Simulation summary

crystal & space group & system & functional & remark & result \\
\hline
hR24-WB3 & R-3m & - & HISS+SOC & - & N(E) within ~0.2 eV of E$_F$ 0.059 states/eV per atom; isotropic shear modulus μ (Hill approximation) 279.7 GPa; VRH-averaged elastic modulus E 650.7 GPa; elastic stiffness constant C$_{11}$ 723.8 GPa; elastic stiffness constant C$_{12}$ 102.5 GPa; elastic stiffness constant C$_{13}$ 182.2 GPa \\
Nb$_2$S & P4/nmm & - & GFN1-xTB (tight binding) & doubtful: it relaxed to a cell whose proportions differ from the given one's by over 8% & N(E) within ~0.2 eV of E$_F$ 1.344 states/eV per atom \\
Ir$_3$Ag$_2$Co$_2$ & Cm & - & r2SCAN meta-GGA & - & N(E) within ~0.2 eV of E$_F$ 0.768 states/eV per atom; spin polarisation near the Fermi level -38.00 %; max. atomic spin moment m$_s$ 2.130 μB \\
MoNb$_3$ & Cmcm & - & r2SCAN meta-GGA & - & N(E) within ~0.2 eV of E$_F$ 1.002 states/eV per atom \\
Li$_4$PdY & F$\bar{4}$3m & - & DFT-LDA & - & N(E) within ~0.2 eV of E$_F$ 0.856 states/eV per atom \\
AgCaAs & I4/mmm & fixed CaLiAs cell & OFR2 & - & N(E) within ~0.2 eV of E$_F$ 0.435 states/eV per atom \\
PdV$_2$Si$_2$ & Immm & - & MS1 & - & N(E) within ~0.2 eV of E$_F$ 0.480 states/eV per atom \\
Ti$_4$C$_3$ & I4/mmm & - & r2SCAN meta-GGA & - & N(E) within ~0.2 eV of E$_F$ 0.359 states/eV per atom \\